DFT results

Crystal & Space group & Theory & Remark & Result \\
\hline
Sr$_2$NpVO$_6$ & P2$_1$/c, monoclinic & r²SCAN & - & magnetic moment 4.0 μB per formula unit \\
Ce3Pb2Sn5 & Cmmm & r²SCAN & - & magnetic moment 3.17 μB/formula unit \\
Ta$_6$AuAl & Pm$\bar{3}$, cubic & r²SCAN & - & net moment 0.00 μB/formula unit \\
zinc-blende BeTe & - & r²SCAN+rVV10 & - & net magnetisation 0.00 μB per formula unit \\
Ca$_2$EuPt$_3$P$_3$ & P$\bar{6}$2m, hexagonal & r²SCAN+rVV10 & the magnetic order is undecided & magnetic moment 6.58 μB/formula unit \\
Y4Cr3B6 & R-3m & PBE & - & total magnetic moment 0.00 μB per formula unit \\
Li2LaSn & Fm-3m & PBE & - & net moment 0.00 μB/formula unit \\
Ruddlesden-Popper Sr2SnO4 & I4/mmm & r²SCAN & - & net magnetisation 0.00 μB per formula unit \\
MnSbS$_2$Cl & Pnma, orthorhombic & r²SCAN+rVV10 & - & net magnetic moment 0.00 μB/formula unit \\
RbBe3FeF9 & P1 & PBE+U & another spin order may be lower & magnetic moment per formula unit 4.00 μB \\
Sc3B4Cl & P-6m2 & r²SCAN & - & total magnetic moment 0.00 μB per formula unit \\
MgCdS2 & P212121 & r²SCAN+rVV10 & - & net magnetic moment 0.00 μB/formula unit \\